compound, space group, case, functional, remark, result
BaIrPd2In4 intermetallic, R-3m, -, r²SCAN, -, reflectivity (450 nm) 33 %; reflectivity (550 nm) 51 %; reflectivity (633 nm) 58 %; reflectivity (650 nm) 59 %
potassium indium actinium bromide (KIn2AcBr6), R3, -, r²SCAN+rVV10, -, electron effective mass in the ab plane 1.4 mₑ; electron effective mass along [001] 1.2 mₑ
C13H11BrN2O, P-1, -, r²SCAN+rVV10 shifted to the HSE06 gap, -, threshold energy for direct absorption of 1 per micrometer 3.65 eV; calculated absorption onset relative to the band gap 0.11 eV; threshold energy for direct absorption of 10 per micrometer 3.66 eV; direct absorption coefficient at 589 nm 0.00 per μm; maximum theoretical PV efficiency for a 0.5-micrometer-thick absorber (direct absorption only) 0.7 %
Cu6Zn3As4S12, R3, "S vacancy, site 9b at 0.19 0.13 0.75, in the growth that favours it most", r²SCAN with HSE06 band edges, -, "formation energy (charge 0, Fermi level at VBM) 1.91 eV"
Cu2BeSiSe4, I-42m, Si on Be's site, HSE06, further charges may be stable, (+2/0) defect level above the top of the valence band 0.60 eV; (+2/0) defect level below the bottom of the conduction band 1.10 eV; (0/-1) defect level above the top of the valence band 1.56 eV; (0/-1) defect level below the bottom of the conduction band 0.14 eV
GaCl3, P-1, at 3 GPa, rMGGAC, -, calculated band gap 5.01 eV
Fm-3m Al(111) on P63/mcm Nb5N6(0001), -, -, r²SCAN+rVV10, -, separation work 1.93 J/m2; closest atomic contact across the interface 2.75 Å; contact potential difference V_CPD 0.690 eV
vanadium dioxide(M), -, O 1s level, r²SCAN+U, -, binding energy with respect to the top of the valence band 528.73 eV
orthorhombic KCdF3, Pnma, -, r²SCAN, -, average Bader volume per K atom 19.2 Å3; average Bader volume per Cd atom 14.1 Å3; average Bader volume per F atom 15.8 Å3
Pb2MgSi2O7, P-42_1m, -, r²SCAN, -, ΔEf -2.52 eV/atom
ZrNb2CN2, I4mm, -, HSE06, -, mean density of states in a window of roughly ±0.2 eV centred on EF 0.267 states/eV per atom
film of NaBr(110) on AgAlSe2(101), -, -, r²SCAN+rVV10 with HSE06 band edges, -, valence band lineup (NaBr measured from AgAlSe2) -2.20 eV; conduction band lineup (NaBr measured from AgAlSe2) 0.822 eV
cesium thallium neptunium bromide (Cs3Tl2NpBr9), P-3m1, -, r²SCAN+rVV10, -, density of states effective mass for electrons 9.2 mₑ; Nc at 300 K 7e+20 cm^-3; separation between the lowest conduction band and the next one of the same spin 0.00 eV; mh 0.86 mₑ; density-of-states mass md* for holes 0.81 mₑ; effective density of states at the valence band edge at 300 K 1.8e+19 cm^-3
NbZnGa intermetallic, Amm2, -, r²SCAN, -, stiffness matrix element C44 108 GPa; stiffness matrix element C55 102 GPa; stiffness matrix element C66 101 GPa
iron gallium aluminum selenide (FeGaAlSe4), I-4, -, HSE06, -, calculated band gap 2.64 eV
iron cobalt aluminum boride (Fe2CoAl2B2), Cmmm, -, r²SCAN, -, absolute value of the nuclear quadrupole coupling constant of boron 0.363 MHz; highest ν_NQR(B) 0.189 MHz